First-principles data

Sn<sub>3</sub>P<sub>4</sub>O<sub>14</sub> (11-1) (P2<sub>1</sub>/c, no. 14), terminated by O over SnO, P and SnO, from the bulk band edges by r2SCAN → surface electron affinity 3.1 eV
CrBiO<sub>3</sub> (001) (Pnma, no. 62), terminated by 2 O over O, from the bulk band edges by HSE06 → surface electron affinity 1.8 eV
MoO3 (Pc), (10-1) surface, ending in half a plane of O over 2 O and Mo2O, from the bulk band edges by HSE06 → surface electron affinity 6.4 eV; vs experimental value: MoO3 (Pnma): surface electron affinity = 6.4 eV
GaPt<sub>2</sub>Ti<sub>2</sub>Sb (112) (I-42d, no. 122), terminated by Ti over Ti and 2 Pt, from the bulk band edges by r2SCAN → surface electron affinity 2.9 eV
Ga2CrVO6 (R3), (11-20) surface, ending in O over 2 O, from the bulk band edges by HSE06 → surface electron affinity 3.7 eV
C<sub>10</sub>H<sub>10</sub>Cl<sub>4</sub>MnN<sub>2</sub> (22-1) (C2/c, no. 15), terminated by H (out of HCl) over half a plane of H, Cl (out of HCl) and CH, from the bulk band edges by HSE06 → surface electron affinity 4.0 eV
ULiN<sub>2</sub> (103) (I4<sub>1</sub>/amd, no. 141), terminated by U over N, from the bulk band edges by r2SCAN → surface electron affinity 1.9 eV
FrAsSe3 (P21), (100) surface, 4.9 Å film by PBEsol → surface electron affinity 3.5 eV